Calculated properties

crystal  space group  functional  remark  result
tetragonal Ag2Cu3Zn  P4/mmm  optB88-vdW  -  conventional cell volume (6 atoms) 88.08 Å³
trigonal As2CaSr2  P-3m1  r2SCAN meta-GGA  -  volume of the unit cell (5 atoms) 155.6 Å³; volume per atom 31.12 Å³
tetragonal BaF2Li2S2Sr  P4mm  HSE06 hybrid DFT  -  unit cell volume 149.5 Å³; number of formula units Z 1; volume per atom 18.69 Å³
orthorhombic Pd2S  Pnma  r2SCAN meta-GGA  -  conventional cell volume 384.2 Å³; number of formula units Z 8; volume per atom 16.01 Å³
orthorhombic La10NaNi2ORu8Si8  Amm2  r2SCAN meta-GGA  -  unit cell volume 1333 Å³; number of atoms in the cell 60; volume per atom 22.21 Å³
tetragonal Br5CsK4  P4/nmm  r2SCAN+rVV10  -  cell volume V 754.4 Å³; number of formula units Z 2
triclinic CoSeO3·H2O  P-1  r2SCAN+U  -  volume of the conventional unit cell 207.4 Å³; number of formula units Z 2
hexagonal Al2O3  P6_3/mmc  DFT (PBEsol)  -  conventional cell volume (10 atoms) 90.97 Å³
tetragonal AlAu2Cu  I-4m2  EAM (force field)  doubtful: it relaxed to a cell whose proportions differ from the given one's by over 8%  volume of the conventional unit cell 125.5 Å³; number of atoms in the cell 8
orthorhombic Cd2Mn  Immm  r2SCAN meta-GGA  -  unit cell volume (Z = 2) 115.3 Å³
orthorhombic AsIPbSr  Pmm2  PET-MAD-S 1.6+D3(BJ) (machine-learned potential)  -  cell volume 184.6 Å³; number of formula units Z 1
SrLaIr2Ga2  P-3m1  r2SCAN meta-GGA  -  unit cell volume (Z = 1) 138.0 Å³
NbW3Mo8  Cmmm  r2SCAN meta-GGA  -  unit cell volume (24 atoms) 381.1 Å³
orthorhombic CsP3Si13  Pmmn  r2SCAN+rVV10  -  cell volume V 741.5 Å³; number of atoms in the cell 34
monoclinic AlKTe2  C2/c  HSE06 hybrid DFT  -  unit cell volume (16 atoms) 605.0 Å³
cubic OsSTi  F-43m  DFT (PBEsol)  -  volume of the unit cell 188.3 Å³; number of formula units Z 4; volume per atom 15.69 Å³
hexagonal Bi2CdK2Zn  P-6m2  PET-OMAD-S+D3(BJ) (machine-learned potential)  -  unit cell volume 191.1 Å³; number of atoms in the cell 6
tetragonal Au2Si2U  I4/mmm  r2SCAN meta-GGA  -  volume of the conventional unit cell (10 atoms) 187.5 Å³
monoclinic BeHg4MgS6  Cm  DFT (PBEsol)  -  unit cell volume 541.3 Å³; number of formula units Z 2
tetragonal BaCaPdSr2  P4/mmm  MACE-MPA-0 (machine-learned potential)  -  conventional cell volume (Z = 1) 222.0 Å³
Pd8Ag5Au  C2/m  r2SCAN meta-GGA  -  unit cell volume (28 atoms) 445.9 Å³
cubic IrK2O6Ti  Fm-3m  r2SCAN+U  -  unit cell volume (Z = 4) 471.6 Å³
Ag2Cu3Al3  R32  DFT-LDA  -  volume of the conventional unit cell (hexagonal axes) 331.3 Å³; number of atoms in the cell 24
Hf2Ni8As3P  Amm2  r2SCAN meta-GGA  -  cell volume V 356.7 Å³; number of formula units Z 2; volume per atom 12.74 Å³
tetragonal BeGeOs  I4mm  DFT (PBEsol)  -  volume of the unit cell (Z = 2) 72.28 Å³; volume per atom 12.05 Å³
orthorhombic ordered AlP0.6As0.4  Imm2  PET-OMAD-S (machine-learned potential)  -  volume of the conventional unit cell 427.6 Å³; number of atoms in the cell 20
tetragonal Sc4Se3Si  I4/mmm  HSE06 hybrid DFT  -  unit-cell volume (16 atoms) 323.8 Å³
orthorhombic AgInSeTe  I2_12_12_1  DFT (PBEsol)  -  unit-cell volume (Z = 4) 480.8 Å³
KLaSi2O6  Fm-3m  MACE-MPA-0 (machine-learned potential)  -  cell volume V 401.3 Å³; number of formula units Z 4; volume per atom 10.03 Å³
Cs2Co2O5  Cmc21  r2SCAN+U  -  unit cell volume 703.8 Å³; number of formula units Z 4; volume per atom 19.55 Å³
GaAlN2  Pmn21  SevenNet-l3i5 (machine-learned potential)  -  unit cell volume 89.32 Å³; number of formula units Z 2; volume per atom 11.16 Å³
rhombohedral Br2CsI  R-3m  HSE06 hybrid DFT  -  volume of the conventional unit cell (hexagonal axes, Z = 3) 511.5 Å³